Computed values

## alpha-quartz germanium oxide, aluminum dopant on a germanium site paired with a nitrogen dopant on an oxygen site (AlGe–NO)
PBE0 results
donor level (+/0) above Ev: 2.63 eV
acceptor level (0/-) above Ev: 3.35 eV
double acceptor level (-/2-) above Ev: 4.81 eV

## Cd2HgO3 (space group R-3m, No. 166), mercury-site vacancy (VHg)
HSE results
remark: further charges may be stable
double donor level (2+/+) above Ev: 0.16 eV
double donor level (2+/+) below Ec: 1.16 eV

## rhombohedral LN (space group R3c, No. 161), chlorine dopant on an oxygen site (ClO)
r2SCAN with HSE06 band edges results
remark: further charges may be stable
donor level (+/0) above Ev: 4.31 eV

## Bi2AgSe3Cl (space group P2_1/m, No. 11), selenium on the chlorine site (SeCl)
r2SCAN+rVV10 with HSE06 band edges results
acceptor level (0/-) above Ev: 0.00 eV
acceptor level (0/-) below Ec: 1.10 eV

## thulium oxyiodide (TmOI) (space group P4/nmm, No. 129), oxygen-site vacancy (VO)
HSE results
remark: further charges may be stable; 4f levels left out
double donor level (2+/+) above Ev: 1.47 eV
double donor level (2+/+) below Ec: 2.80 eV
donor level (+/0) above Ev: 2.46 eV
donor level (+/0) below Ec: 1.82 eV

## AgBaTeF (space group P4/nmm, No. 129), silver on the barium site (AgBa)
r2SCAN+rVV10 with HSE06 band edges results
acceptor level (0/-) above Ev: 0.07 eV
acceptor level (0/-) below Ec: 2.45 eV

## Li4InAsO6 (space group C2), N on O's site, site 4c at 0.22 0.3 0.73
DD-RSH-CAM results
donor level (+/0) above Ev: 2.34 eV
donor level (+/0) below Ec: 4.39 eV
acceptor level (0/-) above Ev: 3.72 eV
acceptor level (0/-) below Ec: 3.01 eV

## monoclinic hafnium dioxide, nitrogen dopant on an oxygen site paired with the hydrogen interstitial (N_O–H_i)
r²SCAN results
remark: the host may rearrange around N_O–H_i(+5); N_O–H_i(+5) may not be converged
transition level (5+/2+) above Ev: 0.21 eV

## Ga2SbP (space group I-42d), P on Ga's site
HSE results
double donor level (2+/+) above Ev: 0.56 eV
double donor level (2+/+) below Ec: 1.04 eV
donor level (+/0) above Ev: 0.79 eV
donor level (+/0) below Ec: 0.81 eV
acceptor level (0/-) above Ev: 1.42 eV
acceptor level (0/-) below Ec: 0.18 eV

## LaCN2Cl (space group P2_1/m, No. 11), nitrogen self-interstitial (N_i)
r2SCAN with HSE06 band edges results
remark: further charges may be stable
triple donor level (3+/2+) above Ev: 0.47 eV
triple donor level (3+/2+) below Ec: 4.19 eV
transition level (2+/0) above Ev: 1.22 eV
transition level (2+/0) below Ec: 3.44 eV
acceptor level (0/-) above Ev: 1.96 eV
acceptor level (0/-) below Ec: 2.70 eV

## Y5ScN6 (space group C2/m), Mg on Sc's site
HSE results
acceptor level (0/-) above Ev: 0.00 eV
acceptor level (0/-) below Ec: 1.07 eV

## Ga3ZnON3 (space group P1, No. 1), nitrogen-site vacancy (VN), 1a site at (0.15, 0.33, 0.44)
r2SCAN with HSE06 band edges results
remark: further charges may be stable
transition level (3+/+) above Ev: 0.34 eV
transition level (3+/+) below Ec: 2.27 eV
donor level (+/0) above Ev: 2.55 eV
donor level (+/0) below Ec: 0.06 eV